First-principles data

Formula; Symmetry; Method; Remark; Theoretical band gap [eV]
K2ErIO6; R-3m; r²SCAN; 4f levels left out; 2.88